Computed values

According to r²SCAN+rVV10, La₅Si₂P₂ [Cmce] has a band centre from the Fermi level (filled shells, P 3p) of -2.69 eV.

According to r²SCAN+rVV10, In₄Sb₃P [Pmm2] has a band centre from the Fermi level (filled shells, Sb 5p) of -2.63 eV, an electrons per atom (filled shells, P 3p) of 3.8 and a band centre from the Fermi level (filled shells, P 3p) of -3.24 eV.

According to r2SCAN, La₂CoNi₃As₄ [P4̄m2] has a band centre from the Fermi level (filled shells, Ni 3d) of -2.17 eV, an electrons per atom (filled shells, As 4s) of 1.6, a band centre from the Fermi level (filled shells, As 4s) of -11.66 eV, an electrons per atom (filled shells, As 4p) of 3.7 and a band centre from the Fermi level (filled shells, As 4p) of -4.07 eV.

At the r²SCAN+rVV10 level, La₄P₂TeSe [P2/m] shows a band centre from the Fermi level (filled shells, Te 5s) of -11.92 eV, an electrons per atom (filled shells, Te 5p) of 4.4, a band centre from the Fermi level (filled shells, Te 5p) of -3.64 eV, an electrons per atom (filled shells, Se 4p) of 4.6 and a band centre from the Fermi level (filled shells, Se 4p) of -3.90 eV.

At the r²SCAN+rVV10 level, La₈IrAs₃Te₄ [R3̄m] shows a band centre from the Fermi level (filled shells, As 4s) of -10.42 eV, an electrons per atom (filled shells, As 4p) of 3.8, a band centre from the Fermi level (filled shells, As 4p) of -2.42 eV, an electrons per atom (filled shells, Te 5s) of 1.6, a band centre from the Fermi level (filled shells, Te 5s) of -11.69 eV and an electrons per atom (filled shells, Te 5p) of 4.5.

According to r2SCAN, PrOs4As12 [Im-3] has a band centre from the Fermi level (filled shells, As 4p) of -3.28 eV.

According to r²SCAN+rVV10, BaYNiTe₃ [C2/m] has a band centre from the Fermi level (filled shells, Te 5s) of -11.32 eV, an electrons per atom (filled shells, Te 5p) of 4.9 and a band centre from the Fermi level (filled shells, Te 5p) of -3.00 eV.

According to r²SCAN+rVV10, CsPa₂S₅ [Immm] has a band centre from the Fermi level (filled shells, S 3p) of -3.48 eV.

According to r²SCAN+rVV10, Ag₂SbS₃ [Imm2] has a band centre from the Fermi level (filled shells, S 3p) of -3.14 eV.

According to r²SCAN+rVV10, Pa2Se4Cl [Ima2] has a band centre from the Fermi level (filled shells, Cl 3p) of -4.65 eV.

According to r2SCAN, Y₄As₃Se [I4/mmm] has a band centre from the Fermi level (filled shells, Se 4p) of -4.84 eV.

At the r2SCAN level, Pr₄Mn₂As₅ [P3̄m1] shows a band centre from the Fermi level (filled shells, As 4p) of -2.84 eV.